DFT results

| compound | symmetry | system | method | remark | result |
|---|---|---|---|---|---|
| triclinic ZnIn₂Se₃S | P1 | hole carriers | r²SCAN + SOC | - | peak thermoelectric power factor per relaxation time at 300 K for a thermopower magnitude of 100 μV/K or more 9.2 ×10¹⁰ W/(m K² s) |
| monoclinic As₂TeSe₂ | C2/m | mobile electrons | r²SCAN + SOC | The undoped crystal's own electrons and holes change the coefficient by 10 μV/K or more up to 10¹⁹ per cm³ at 900 K, and the second set's often at heavier doping and lower temperature too. Those values hang on the gap, and on giving electrons and holes the same relaxation time. r2SCAN usually makes a gap too narrow. HSE06 gives these bands a gap of 0.91 eV | maximum S²σ/τ at 300 K 8.6 ×10¹⁰ W/(m K² s); maximum S²σ/τ at 600 K 27 ×10¹⁰ W/(m K² s); maximum S²σ/τ at 900 K 49 ×10¹⁰ W/(m K² s) |
| VBO4 | I-4 | electrons | HSE06 + SOC | - | maximum S²σ/τ at 300 K 21 ×10¹⁰ W/(m K² s); maximum S²σ/τ at 600 K 24 ×10¹⁰ W/(m K² s); maximum S²σ/τ at 900 K 22 ×10¹⁰ W/(m K² s) |
| trigonal Mg₂Al₂S₅ | P-3m1 | mobile electrons | HSE06 + SOC | - | maximum S²σ/τ at 300 K 19 ×10¹⁰ W/(m K² s); maximum S²σ/τ at 600 K 52 ×10¹⁰ W/(m K² s); maximum S²σ/τ at 900 K 86 ×10¹⁰ W/(m K² s) |
| monoclinic MgZn₂Te₃ | Cc | mobile electrons | r²SCAN + SOC | - | maximum S²σ/τ at 300 K 8.4 ×10¹⁰ W/(m K² s); maximum S²σ/τ at 600 K 29 ×10¹⁰ W/(m K² s); maximum S²σ/τ at 900 K 57 ×10¹⁰ W/(m K² s) |
| rhombohedral Rb₃(CO₃)F | R-3c | mobile electrons | r²SCAN + SOC | - | maximum S²σ/τ at 300 K 3.0 ×10¹⁰ W/(m K² s); maximum S²σ/τ at 600 K 8.4 ×10¹⁰ W/(m K² s); maximum S²σ/τ at 900 K 15 ×10¹⁰ W/(m K² s) |
| monoclinic CuInMo₂O₈ | C2/c | hole carriers | r²SCAN + SOC | The undoped crystal's own electrons and holes change the coefficient by 10 μV/K or more up to 10¹⁹ per cm³ at 600 K and up to 10²⁰ at 900 K, and the second set's often at heavier doping and lower temperature too. Those values, of which some even have their sign reversed, hang on the gap, and on giving electrons and holes the same relaxation time. r2SCAN usually makes a gap too narrow. HSE06 gives these bands a gap of 1.18 eV | maximum S²σ/τ at 300 K 10 ×10¹⁰ W/(m K² s); maximum S²σ/τ at 600 K 15 ×10¹⁰ W/(m K² s); maximum S²σ/τ at 900 K 16 ×10¹⁰ W/(m K² s) |
| rhombohedral GeAs₂Se₄ | R-3m | hole carriers | HSE06 + SOC | - | maximum S²σ/τ at 300 K 36 ×10¹⁰ W/(m K² s); maximum S²σ/τ at 600 K 78 ×10¹⁰ W/(m K² s); maximum S²σ/τ at 900 K 100 ×10¹⁰ W/(m K² s) |
| orthorhombic Cu₂CdSiSe₂S₂ | Fmm2 | mobile electrons | r²SCAN + SOC | - | maximum S²σ/τ at 300 K 1.6 ×10¹⁰ W/(m K² s); maximum S²σ/τ at 600 K 6.3 ×10¹⁰ W/(m K² s); maximum S²σ/τ at 900 K 16 ×10¹⁰ W/(m K² s) |
| cubic rubidium hexafluoronickelate(IV) | Fm-3m | mobile electrons | r²SCAN+U + SOC | The electrons are so heavy that they may hop rather than move in bands, which the calculation assumes | maximum S²σ/τ at 300 K 12 ×10¹⁰ W/(m K² s); maximum S²σ/τ at 600 K 13 ×10¹⁰ W/(m K² s); maximum S²σ/τ at 900 K 11 ×10¹⁰ W/(m K² s) |
| orthorhombic Cs₂Pt₃Se₄ | Fmmm | mobile electrons | r²SCAN + SOC | - | maximum S²σ/τ at 300 K 22 ×10¹⁰ W/(m K² s); maximum S²σ/τ at 600 K 35 ×10¹⁰ W/(m K² s); maximum S²σ/τ at 900 K 38 ×10¹⁰ W/(m K² s) |
| Cs2SnAs2 | Ibam | holes | HSE06 + SOC | - | maximum S²σ/τ at 300 K 5.4 ×10¹⁰ W/(m K² s); maximum S²σ/τ at 600 K 12 ×10¹⁰ W/(m K² s); maximum S²σ/τ at 900 K 17 ×10¹⁰ W/(m K² s) |
| triclinic magnesium hexafluoroantimonate | P-1 | hole carriers | r²SCAN + SOC | The holes are so heavy that they may hop rather than move in bands, which the calculation assumes | maximum S²σ/τ at 300 K 6.5 ×10¹⁰ W/(m K² s); maximum S²σ/τ at 600 K 7.2 ×10¹⁰ W/(m K² s); maximum S²σ/τ at 900 K 6.6 ×10¹⁰ W/(m K² s) |
| hexagonal Cs₂Ni₃S₄ | P6₃/mmc | hole carriers | HSE06 + SOC | - | maximum S²σ/τ at 300 K 14 ×10¹⁰ W/(m K² s); maximum S²σ/τ at 600 K 26 ×10¹⁰ W/(m K² s); maximum S²σ/τ at 900 K 33 ×10¹⁰ W/(m K² s) |
| rhombohedral lutetium carbodiimide | R-3c | mobile electrons | HSE06 + SOC | - | maximum S²σ/τ at 300 K 19 ×10¹⁰ W/(m K² s); maximum S²σ/τ at 600 K 25 ×10¹⁰ W/(m K² s); maximum S²σ/τ at 900 K 29 ×10¹⁰ W/(m K² s) |
| monoclinic AgGaTeS | Cc | hole carriers | HSE06 + SOC | - | peak thermoelectric power factor per relaxation time at 300 K for a thermopower magnitude of 100 μV/K or more 3.3 ×10¹⁰ W/(m K² s) |
| rhombohedral Bi₂Se₂S | R-3m | hole carriers | HSE06 + SOC | - | maximum S²σ/τ at 300 K 15 ×10¹⁰ W/(m K² s); maximum S²σ/τ at 600 K 33 ×10¹⁰ W/(m K² s); maximum S²σ/τ at 900 K 54 ×10¹⁰ W/(m K² s) |
| calcite-type sodium nitrate | - | mobile electrons | r²SCAN + SOC | - | maximum S²σ/τ at 300 K 7.7 ×10¹⁰ W/(m K² s); maximum S²σ/τ at 600 K 17 ×10¹⁰ W/(m K² s); maximum S²σ/τ at 900 K 25 ×10¹⁰ W/(m K² s) |
| InP3 | R-3m | holes | r²SCAN + SOC | The undoped crystal's own electrons and holes change the coefficient by 10 μV/K or more up to 10²¹ per cm³ at 300 K, up to 10²¹ at 600 K and up to 10²¹ at 900 K, and the second set's often at heavier doping and lower temperature too. Those values hang on the overlap, and on giving electrons and holes the same relaxation time. r2SCAN can close a real gap. HSE06 gives these bands no gap | maximum S²σ/τ at 300 K 6.0 ×10¹⁰ W/(m K² s); maximum S²σ/τ at 600 K 17 ×10¹⁰ W/(m K² s); maximum S²σ/τ at 900 K 27 ×10¹⁰ W/(m K² s) |
| monoclinic KSe₃ | C2 | hole carriers | HSE06 + SOC | - | maximum S²σ/τ at 300 K 4.1 ×10¹⁰ W/(m K² s); maximum S²σ/τ at 600 K 12 ×10¹⁰ W/(m K² s); maximum S²σ/τ at 900 K 20 ×10¹⁰ W/(m K² s) |
| monoclinic WO(P₂O₇) | C2/m | hole carriers | r²SCAN + SOC | The holes are so heavy that they may hop rather than move in bands, which the calculation assumes | maximum S²σ/τ at 300 K 6.9 ×10¹⁰ W/(m K² s); maximum S²σ/τ at 600 K 7.2 ×10¹⁰ W/(m K² s); maximum S²σ/τ at 900 K 6.7 ×10¹⁰ W/(m K² s) |
| orthorhombic Ba₃SrGe₂ | Ibam | mobile electrons | HSE06 + SOC | - | peak thermoelectric power factor per relaxation time at 300 K for a thermopower magnitude of 100 μV/K or more 2.1 ×10¹⁰ W/(m K² s); peak thermoelectric power factor per relaxation time at 600 K for a thermopower magnitude of 100 μV/K or more 7.3 ×10¹⁰ W/(m K² s) |
| orthorhombic Ca₂MgO₃ | Immm | hole carriers | r²SCAN + SOC | - | maximum S²σ/τ at 300 K 15 ×10¹⁰ W/(m K² s); maximum S²σ/τ at 600 K 40 ×10¹⁰ W/(m K² s); maximum S²σ/τ at 900 K 62 ×10¹⁰ W/(m K² s) |
| monoclinic Ge₇Si₉ | Pm | mobile electrons | r²SCAN + SOC | The undoped crystal's own electrons and holes change the coefficient by 10 μV/K or more up to 10¹⁸ per cm³ at 600 K and up to 10¹⁹ at 900 K, and the second set's often at heavier doping and lower temperature too. Those values hang on the gap, and on giving electrons and holes the same relaxation time. r2SCAN usually makes a gap too narrow. HSE06 gives these bands a gap of 0.95 eV | peak thermoelectric power factor per relaxation time at 300 K for a thermopower magnitude of 100 μV/K or more 10 ×10¹⁰ W/(m K² s); peak thermoelectric power factor per relaxation time at 600 K for a thermopower magnitude of 100 μV/K or more 37 ×10¹⁰ W/(m K² s) |